{"compound": "P21/c MoO2(010) on P212121 BaSiO3(001)", "method": "r2SCAN+rVV10", "d_min (film–substrate) [Å]": 2.02, "interface dipole [eV]": 2.94}
{"compound": "P4/nmm ZrSiSe(001) on P213 PtAl(100)", "method": "r2SCAN+rVV10", "work of separation [J/m^2]": 0.77, "d_min (film–substrate) [Å]": 2.54, "work function of ZrSiSe minus that of PtAl [eV]": 0.36}
{"compound": "CoRhPd", "space_group": "No. 107", "method": "DFT (r2SCAN)", "spontaneous magnetization [T]": 1.00, "electron spin polarisation at εF [%]": -52}
{"compound": "La₄N₂S₃", "space_group": "No. 12", "system": "conduction electrons", "method": "r2SCAN+SOC", "peak τ-scaled power factor σS²/τ at 300 K [×10¹⁰ W/(m K² s)]": 8.0, "peak τ-scaled power factor σS²/τ at 600 K [×10¹⁰ W/(m K² s)]": 16, "peak τ-scaled power factor σS²/τ at 900 K [×10¹⁰ W/(m K² s)]": 23}
{"compound": "RbHg(OCN)₃", "space_group": "No. 62", "method": "DFT (r2SCAN)", "electron DOS effective mass [m0]": 2.6, "conduction band effective density of states Nc at 300 K [per cm³]": 1e+20, "energy of the next conduction band above the lowest one [eV]": 0.00, "hole effective mass [m0]": 6.2, "hole density-of-states effective mass [m0]": 11, "effective valence band density of states (300 K) [per cm³]": 8.7e+20}
{"compound": "La2RhIn8", "space_group": "P4/mmm", "system": "(001) surface, ending in LaIn over 2 In", "method": "DFT (r2SCAN)", "WF [eV]": 3.16}
{"compound": "Ba₂HfTe₂S₂", "space_group": "No. 139", "system": "at T = 300 K", "method": "r2SCAN+rVV10", "κL,a [W/m·K]": 3.7, "lattice thermal conductivity along the b axis [W/m·K]": 3.7, "lattice thermal conductivity along [001] [W/m·K]": 1.6}
{"compound": "Pb₂CoNpO₈", "space_group": "No. 65", "method": "DFT (r2SCAN)", "energy above the ground-state hull [meV atom⁻¹]": 117, "E_coh per atom [eV per atom]": 4.78, "mass per unit volume [g/cm3]": 8.66, "E_form (SOC) [eV per atom]": -1.640}
{"compound": "alpha-WO₃", "space_group": "No. 129", "system": "conduction electrons", "method": "r2SCAN+SOC", "remark": "The undoped crystal's own electrons and holes change the coefficient by 10 μV/K or more up to 10¹⁸ per cm³ at 900 K, and the second set's often at heavier doping and lower temperature too. Those values hang on the gap, and on giving electrons and holes the same relaxation time. r2SCAN usually makes a gap too narrow. HSE06 gives these bands a gap of 1.70 eV", "peak τ-scaled power factor σS²/τ at 300 K [×10¹⁰ W/(m K² s)]": 14, "peak τ-scaled power factor σS²/τ at 600 K [×10¹⁰ W/(m K² s)]": 28, "peak τ-scaled power factor σS²/τ at 900 K [×10¹⁰ W/(m K² s)]": 40}
{"compound": "CsTlRhF₆", "space_group": "No. 149", "method": "r2SCAN shifted to the HSE06 gap", "refractive index at 589 nm (E ⊥ c)": 0.47, "index of refraction along c at a wavelength of 589 nm": 1.64}
{"compound": "Bi₄CoRh₃Te₄", "space_group": "No. 146", "system": "temperature: 600, bands: hse06, carriers: holes, doping: 19", "method": "phonons at Γ and the response to a field (r2SCAN+rVV10)", "εs (AMSET input)": 43.2, "ħω_po [meV]": 21}
{"compound": "La₃O₃Se", "space_group": "No. 148", "method": "DFT (r2SCAN)", "modulus of rigidity [GPa]": 43.2, "E [GPa]": 111, "Poisson's ratio σ": 0.28, "mass per unit volume [g/cm3]": 5.88, "bulk modulus under hydrostatic loading [GPa]": 83.7, "universal elastic anisotropy (AU)": 0.11}
{"compound": "Rb2NiPd2O6", "space_group": "C2/m", "method": "r2SCAN+U", "mh* (∥ b) [m0]": 11, "hole effective mass along a* [m0]": 12, "hole effective mass along the c axis [m0]": 27}
{"compound": "LaRhPtAl₂", "space_group": "No. 129", "method": "DFT (r2SCAN)", "remark": "metallic, and in good metals electrons carry most of the heat", "K/G": 3.27, "longitudinal acoustic velocity [km s⁻¹]": 4.54, "sound velocity vT (shear mode) [km s⁻¹]": 2.11, "vm [km s⁻¹]": 2.38, "Debye temperature TD [K]": 265, "minimal lattice thermal conductivity (k_min) [W/m·K]": 0.68}
{"compound": "Na₂Li₂CaBi₂", "space_group": "No. 166", "method": "DFT (PBEsol)", "lowest optical phonon frequency at Γ (imaginary shown as negative) [cm⁻¹]": 53.57}
{"compound": "Bi₃Se₄", "space_group": "No. 65", "method": "r2SCAN+rVV10", "Bi 6s partial density of states at the Fermi level per eV per Bi atom": 0.009, "Bi 6p partial density of states at the Fermi level per eV per Bi atom": 0.64, "Se 4p partial density of states at the Fermi level per eV per Se atom": 0.12}
{"compound": "NiTi3S6", "space_group": "P-31c", "method": "hybrid DFT (HSE06)", "computed single-spin-channel band gap [eV]": 1.13}
{"compound": "C₈H₁₀Br₂", "space_group": "No. 15", "method": "r2SCAN+rVV10", "energy above the ground-state hull [meV atom⁻¹]": 158, "E_coh per atom [eV per atom]": 4.42, "mass per unit volume [g/cm3]": 2.15}
{"compound": "Ba₂SrSn₂As₄", "space_group": "No. 12", "method": "r2SCAN+rVV10", "ε2^inter(3 eV)": 12, "ε2^inter(5 eV)": 9.0}
{"compound": "C10H22Cl2N2O4", "space_group": "P-1", "method": "r2SCAN+rVV10", "Vzz(N) [×10²¹ V/m²]": 2.45, "N quadrupolar asymmetry parameter ηQ": 0.39, "magnitude of the N quadrupole coupling constant [MHz]": 1.21, "highest N NQR frequency [MHz]": 1.03, "Vzz(Cl) [×10²¹ V/m²]": 34.5, "Cl quadrupolar asymmetry parameter ηQ": 0.03}
{"compound": "MnPdRhS₄", "space_group": "No. 74", "method": "DFT (r2SCAN)", "ρλ along the worst axis [×10⁻¹⁶ Ω m²]": 29.4, "spin polarization of the current [%]": 39}
{"compound": "CuMgPdF₆", "space_group": "No. 102", "method": "DFT (r2SCAN)", "remark": "has imaginary modes", "min. phonon freq. (imag. as negative) [cm⁻¹]": -43, "frequency of the highest phonon mode [cm⁻¹]": 551, "highest zone-centre LO frequency [cm⁻¹]": 551}
{"compound": "TiAgNiAl", "space_group": "F-43m", "method": "DFT (r2SCAN)", "ΔHf [eV per atom]": -0.28}
{"compound": "Sr₂BiScO₆", "space_group": "No. 14", "method": "DFT (r2SCAN)", "remark": "without LO-TO splitting", "maximum zone-center phonon frequency (no LO-TO splitting) [cm⁻¹]": 695}